{"compound": "tetragonal Pd4Cu2InGa", "space_group": "#139", "method": "OFR2", "reflectance (589 nm) [%]": 61.43, "refractive index at 589 nm": 2.476, "k at 589 nm": 3.687, "refractive index at 193 nm": 1.422, "k at 193 nm": 1.685}
{"compound": "rhombohedral BaGa", "space_group": "#166", "method": "r²SCAN+rVV10", "magnitude of e²qQ/h at the Ga site [MHz]": 2.98, "highest zero-field quadrupole resonance frequency of the Ga nuclei [MHz]": 1.49}
{"compound": "monoclinic RbKCoO3", "space_group": "#11", "method": "r²SCAN+U", "calculated bandgap [eV]": 1.0}
{"compound": "tetragonal K2BaAm2O7", "space_group": "#139", "method": "r²SCAN shifted to the HSE06 gap", "optical absorption edge at 1 μm⁻¹ (direct transitions only) [eV]": 2.93, "calculated excess of the optical onset over the energy gap [eV]": 0.04, "optical absorption edge at 10 μm⁻¹ (direct transitions only) [eV]": 3.21, "589 nm absorption coefficient due to k-conserving transitions [per μm]": 0.00, "ideal solar cell efficiency for a 0.5 μm thick absorber with direct absorption only [%]": 5.0}
{"compound": "monoclinic LaIn2SnTe4", "space_group": "#10", "system": "119Sn Mössbauer effect", "method": "r²SCAN+rVV10", "isomeric shift of Sn referred to CaSnO3 or SnO2 [mm/s]": 3.50, "ΔE_Q(Sn) [mm/s]": -0.30, "V_zz at the Sn nucleus [×10²¹ V/m²]": 3.53, "EFG asymmetry parameter η at the Sn site": 0.47}
{"compound": "trigonal Mg2Al2Te4Se", "space_group": "#164", "system": "+1% [1-100] uniaxial strain", "method": "vdW-DF2", "calculated bandgap [eV]": 0.5}
{"compound": "triclinic ordered Ga1.75Al0.25O3", "space_group": "#2", "method": "r²SCAN", "percentage change in lattice constant a for a volume change of 1%": 0.34, "relative change in lattice constant b (%) for a volume expansion of 1%": 0.38, "percentage lattice strain Δc/c at 1% volume dilatation": 0.29}
{"compound": "rhombohedral Ni2RuTaO6", "space_group": "#146", "method": "PET-OMat-S (machine-learned potential)", "compression modulus [GPa]": 191}